| formula | space group | method | result |
|---|---|---|---|
| Cd5S3Se2 | I-4m2 | PBEsol | volume of the unit cell (20 atoms) 522.6 Å³ |
| NiBeMg5O8 | Immm | HSE06 | conventional cell volume 273.4 Å³; number of atoms in the cell 30 |
| AlBAs2 | R3m | PBEsol | unit cell volume (hexagonal axes, Z = 6) 432.5 Å³ |
| TaAuLi2Se2S2 | Fmm2 | r²SCAN | unit-cell volume (Z = 4) 748.4 Å³ |
| Ga2Ag3Au3 | P-6m2 | PET-OMat-S (machine-learned potential) | unit-cell volume (Z = 1) 141.0 Å³; volume per atom 17.62 Å³ |
| In2Zn2NiPdTi2 | P-4m2 | MS-PBEl | cell volume V 126.2 Å³; number of atoms in the cell 8; volume per atom 15.78 Å³ |
| CdMgS2 | Cm | PET-OMat-S (machine-learned potential) | volume of the unit cell 393.1 Å³; number of formula units Z 4 |
| Bi2TbO4I | P4/mmm | r²SCAN | unit-cell volume (8 atoms) 148.6 Å³ |
| KCo(CO3)2 | R-3 | r2SCAN+U | unit cell volume (hexagonal axes, Z = 3) 344.1 Å³ |
| In2MgSr | Fm-3m | LDA | cell volume V 408.7 Å³; number of formula units Z 4 |
| Al3CuLa2CaGe2 | Amm2 | AM05 | unit cell volume 382.6 Å³; number of formula units Z 2 |
| TaSbO5 | Cmcm | SevenNet-l3i5 (machine-learned potential) | unit cell volume (Z = 4) 395.3 Å³ |
| Li5Ni6O9 | P1 | r2SCAN+U | conventional cell volume 174.6 Å³; number of atoms in the cell 20; volume per atom 8.730 Å³ |
| Ag5SF5 | C2/m | r²SCAN | unit cell volume 353.5 Å³; number of formula units Z 2 |
| Rb2Pb2AsP | R3m | SevenNet-l3i5 (machine-learned potential) | unit-cell volume (hexagonal axes) 661.8 Å³; number of formula units Z 3 |
| titanium monophosphide | Fm-3m | r²SCAN | unit-cell volume (8 atoms) 123.8 Å³ |